DFT (r2SCAN) gives delafossite silver aluminium oxide (R-3m, #166) a relative total energy (P63/mmc phase taken as zero) of -0.02 meV atom⁻¹.